Simulation summary

r²SCAN run on Nb2MoCr (No. 123) finished: unit cell volume = 63.64 Å³, number of formula units Z = 1
MEAM (force field) run on Ni6Mn5Fe (No. 12) finished: unit cell volume = 279.7 Å³, number of atoms in the cell = 24
r²SCAN run on Er3Zn4Si4 (No. 164) finished: unit cell volume = 207.8 Å³, number of formula units Z = 1
r²SCAN run on CaCeRhAs2 (No. 186) finished: unit cell volume = 228.0 Å³, number of atoms in the cell = 10
PBE+D3(BJ) run on HfSSe (No. 160) finished: unit cell volume (hexagonal axes) = 206.0 Å³, number of formula units Z = 3
r²SCAN run on SrZn2GaGe (No. 42) finished: unit cell volume (20 atoms) = 400.4 Å³
LAK run on Pt2CuAl (No. 47) finished: unit cell volume = 56.77 Å³, number of atoms in the cell = 4, volume per atom = 14.19 Å³
DFT-LDA run on ordered AlP0.5As0.25Sb0.25 (No. 156) finished: unit cell volume = 182.4 Å³, number of atoms in the cell = 8
WC run on Ga4As3Sb (P-43m) finished: unit cell volume = 197.5 Å³, number of formula units Z = 1
r²SCAN run on MgInGaTe4 (I-4) finished: unit cell volume (Z = 2) = 477.4 Å³
r2SCAN+rVV10 run on Li2PdGa (No. 216) finished: unit cell volume = 218.4 Å³, number of formula units Z = 4
r²SCAN run on La3ScMg (C2/m) finished: unit cell volume = 635.0 Å³, number of formula units Z = 4
r²SCAN run on GaSi3C3N (No. 6) finished: unit cell volume (8 atoms) = 84.16 Å³
r2SCAN+rVV10 run on ordered RhAs0.8P0.2 (No. 14) finished: unit cell volume (80 atoms) = 1246 Å³
HSE run on LaAgOSe (No. 129) finished: unit cell volume (Z = 2) = 160.5 Å³
r²SCAN run on Ti3V3C2N4 (P3m1) finished: unit cell volume = 110.3 Å³, number of formula units Z = 1
r2SCAN+rVV10 run on TaZrCrMo3 (No. 160) finished: unit cell volume (hexagonal axes, Z = 3) = 299.7 Å³, volume per atom = 16.65 Å³
MACE-MPA-0 (machine-learned potential) run on Ti3Co2Ni (C2/c) finished: unit cell volume (Z = 4) = 324.9 Å³, volume per atom = 13.54 Å³
GGA-PBE run on chalcopyrite CuInSe2 (No. 122) finished: unit cell volume = 407.6 Å³, number of formula units Z = 4
PET-OMat-S (machine-learned potential) run on Ir3Ni (No. 47) finished: unit cell volume = 54.72 Å³, number of formula units Z = 1
B1WC run on Zn3SnTe4 (No. 121) finished: unit cell volume = 503.6 Å³, number of atoms in the cell = 16
GGA-PBEsol run on AgAuCu2Sn8 (I4/mmm) finished: unit cell volume = 560.4 Å³, number of formula units Z = 2
DFT-LDA run on Ag5Al (No. 123) finished: unit cell volume = 95.08 Å³, number of formula units Z = 1, volume per atom = 15.85 Å³
r²SCAN run on DyZr3N2 (R-3m) finished: unit cell volume (hexagonal axes, Z = 6) = 628.6 Å³, volume per atom = 17.46 Å³